Simulation summary

Ni₂Si(111) surface (Fm-3m), slab thickness = 6.1 Å by PBEsol+DMFT -> Sommerfeld constant 2.808 mJ/(mol K²)
Ag₃Y (Pm-3n) by r²SCAN -> convex hull distance ΔE_hull 29 meV per atom, cohesive energy 3.41 eV atom⁻¹, total DOS at the Fermi energy 0.05 per eV per atom, bare Sommerfeld coefficient 0.48 mJ/(mol K²), mass density 8.56 g/cm3
Ta₂Mn₃Se₈ (Pbam) by r²SCAN -> convex hull distance ΔE_hull 63 meV per atom, cohesive energy 4.34 eV atom⁻¹, total DOS at the Fermi energy 0.20 per eV per atom, bare Sommerfeld coefficient 6.0 mJ/(mol K²), mass density 6.36 g/cm3, formation energy with SOC -0.815 eV atom⁻¹
Al₄NiTi (Amm2) by PBEsol+DMFT -> Sommerfeld constant 9.036 mJ/(mol K²)
Ca2Pd3ZnGe4 (P-4m2) by r²SCAN -> convex hull distance ΔE_hull 43 meV per atom, cohesive energy 3.96 eV atom⁻¹, total DOS at the Fermi energy 0.41 per eV per atom, bare Sommerfeld coefficient 9.7 mJ/(mol K²), mass density 6.67 g/cm3
ordered LaPd₂In₀.₅Ga₁.₅ (P-4m2) by r²SCAN -> convex hull distance ΔE_hull 12 meV per atom, cohesive energy 4.36 eV atom⁻¹, total DOS at the Fermi energy 0.64 per eV per atom, bare Sommerfeld coefficient 7.60 mJ/(mol K²), mass density 8.37 g/cm3
SrNi2Ga2 (P4/nmm) by PBEsol+DMFT -> Sommerfeld constant 8.805 mJ/(mol K²)
Ni3In2Se2 (R-3m) by PBEsol+DMFT -> Sommerfeld constant 10.563 mJ/(mol K²)
Er₅Sb₃ (P6₃/mcm) by r2SCAN+rVV10 -> C_v(50 K) 99.2 J/(mol K), C_v(100 K) 162.4 J/(mol K), C_v(200 K) 188.8 J/(mol K), C_v(298 K) 194.4 J/(mol K), C_v(600 K) 198.4 J/(mol K), C_v(1000 K) 199.2 J/(mol K)
ZnNiNa₂O₄ (P2/m), under uniaxial strain of +2.4% in the [100] direction by PBEsol+DMFT -> Sommerfeld constant 8.640 mJ/(mol K²)
tetragonal Mo₂B (I4/mcm), -1.5% equibiaxial strain in (100) by PBEsol+DMFT -> Sommerfeld constant 5.616 mJ/(mol K²) [experiment: unstrained Mo2B (I4/mcm): Sommerfeld coefficient 8.52 mJ/(mol K²)]
BiCaBa (P4/nmm) by r2SCAN+rVV10 -> convex hull distance ΔE_hull 70 meV per atom, cohesive energy 3.31 eV atom⁻¹, total DOS at the Fermi energy 0.33 per eV per atom, bare Sommerfeld coefficient 2.34 mJ/(mol K²), mass density 5.53 g/cm3, formation energy with SOC -0.958 eV atom⁻¹
CuNi₁₅Co₄ (P4/mmm) by r²SCAN -> convex hull distance ΔE_hull 27 meV per atom, cohesive energy 4.61 eV atom⁻¹, total DOS at the Fermi energy 1.05 per eV per atom, bare Sommerfeld coefficient 49.4 mJ/(mol K²), mass density 9.21 g/cm3
Al₅Au₅Sr₂ (Amm2) by r²SCAN -> convex hull distance ΔE_hull 1 meV per atom, cohesive energy 3.89 eV atom⁻¹, total DOS at the Fermi energy 0.30 per eV per atom, bare Sommerfeld coefficient 8.5 mJ/(mol K²), mass density 8.70 g/cm3, formation energy with SOC -0.696 eV atom⁻¹
HfNbSi2P2 (P4mm) by r²SCAN -> convex hull distance ΔE_hull 78 meV per atom, cohesive energy 5.59 eV atom⁻¹, total DOS at the Fermi energy 0.23 per eV per atom, bare Sommerfeld coefficient 3.30 mJ/(mol K²), mass density 6.78 g/cm3, formation energy with SOC -0.770 eV atom⁻¹
AuLiGe₂Cl₆ (Pa-3) by a learned potential, harmonic, at constant volume, without any electrons' part, on a structure that the potential relaxed and DFT didn't -> harmonic phonon heat capacity at 298 K calculated with a machine-learned potential 230 J/(mol K)
Rh₈Y₃Ca (R3m) by r²SCAN -> convex hull distance ΔE_hull 0.0 meV per atom, cohesive energy 5.54 eV atom⁻¹, total DOS at the Fermi energy 0.53 per eV per atom, bare Sommerfeld coefficient 14.9 mJ/(mol K²), mass density 8.90 g/cm3
BeCu2GeS4 (I-42m) by GGA-PBEsol -> frequency of the lowest Γ-point optical mode (negative values denote imaginary frequencies) 98.86 1/cm, average linear thermal expansion coefficient at 300 K 7.788 10⁻⁶/K, Gruneisen gamma at 300 K 0.995, isobaric heat capacity at 300 K 173.28 J/(mol K), third-law entropy at 298.15 K 208.96 J/(mol K)
Ni₄Cr₃V₉ (P4/mmm) by PBEsol+DMFT at 600 K with a fixed double counting -> share of the density of states projected onto magnetic ions at the poorer gap edge in dynamical mean-field theory (0 if there is no gap or a wide band sets it) 0.00 %, electronic heat capacity coefficient by DMFT 110 mJ/(mol K²)
Bi4Ta2O11 (P-1) by a learned potential, harmonic, at constant volume, without any electrons' part, on a structure that the potential relaxed and DFT didn't -> harmonic phonon heat capacity at 298 K calculated with a machine-learned potential 345 J/(mol K) [experiment: Bi4Ta2O11 (phase not stated): heat capacity 363.2 J/(mol K) (298.15 K)]
Eu2Au3In4 (P-62m) by r²SCAN -> convex hull distance ΔE_hull 0.0 meV per atom, cohesive energy 3.35 eV atom⁻¹, total DOS at the Fermi energy 0.56 per eV per atom, bare Sommerfeld coefficient 11.79 mJ/(mol K²), mass density 10.22 g/cm3, formation energy with SOC -0.673 eV atom⁻¹
Au4InSn2Bi (I4/mmm) by r²SCAN -> convex hull distance ΔE_hull 58 meV per atom, cohesive energy 3.20 eV atom⁻¹, total DOS at the Fermi energy 0.38 per eV per atom, bare Sommerfeld coefficient 7.28 mJ/(mol K²), mass density 11.84 g/cm3, formation energy with SOC -0.069 eV atom⁻¹
YMg4Ag5 (P4/mmm) by r²SCAN -> convex hull distance ΔE_hull 25 meV per atom, cohesive energy 2.75 eV atom⁻¹, total DOS at the Fermi energy 0.36 per eV per atom, bare Sommerfeld coefficient 8.5 mJ/(mol K²), mass density 6.27 g/cm3
RuCo₅Zr₆ (Cmmm) by r²SCAN -> convex hull distance ΔE_hull 7 meV per atom, cohesive energy 5.72 eV atom⁻¹, total DOS at the Fermi energy 0.54 per eV per atom, bare Sommerfeld coefficient 15.4 mJ/(mol K²), mass density 7.82 g/cm3
ordered Mg₀.₅Cd₀.₅SiP₂ (I-4) by r²SCAN -> C_v(50 K) 16.8 J/(mol K), C_v(100 K) 39.2 J/(mol K), C_v(200 K) 70.0 J/(mol K), C_v(298 K) 83.6 J/(mol K), C_v(600 K) 95.2 J/(mol K), C_v(1000 K) 98.0 J/(mol K)
Ir₂ScY (Fm-3m) by r²SCAN -> convex hull distance ΔE_hull 61 meV per atom, cohesive energy 6.53 eV atom⁻¹, total DOS at the Fermi energy 0.32 per eV per atom, bare Sommerfeld coefficient 3.04 mJ/(mol K²), mass density 11.77 g/cm3, formation energy with SOC -0.909 eV atom⁻¹
IrHoGe₂ (Immm) by r²SCAN -> C_v(50 K) 36.0 J/(mol K), C_v(100 K) 68.8 J/(mol K), C_v(200 K) 89.6 J/(mol K), C_v(298 K) 94.8 J/(mol K), C_v(600 K) 98.4 J/(mol K), C_v(1000 K) 99.2 J/(mol K)
Zr6N5 (C2/m) by r2SCAN, quasi-harmonic to first order, at constant pressure, with the electrons' part, if any -> r2SCAN isobaric heat capacity at 300 K 227 J/(mol K)
CoFe (C2/m), +3% biaxial strain in the (001) plane by PBEsol+DMFT -> Sommerfeld constant 17.918 mJ/(mol K²)
VK₂CsBr₈ (P2/m) by r2SCAN+rVV10 -> convex hull distance ΔE_hull 31 meV per atom, cohesive energy 3.03 eV atom⁻¹, total DOS at the Fermi energy 0.15 per eV per atom, bare Sommerfeld coefficient 4.2 mJ/(mol K²), mass density 4.03 g/cm3
Ga₃RhIr₂Mg₃ (P-62m) by PBEsol+DMFT -> Sommerfeld constant 8.892 mJ/(mol K²)
VNi9Ge2 (P4/mmm) by r²SCAN -> convex hull distance ΔE_hull 3 meV per atom, cohesive energy 4.76 eV atom⁻¹, total DOS at the Fermi energy 0.41 per eV per atom, bare Sommerfeld coefficient 11.6 mJ/(mol K²), mass density 9.14 g/cm3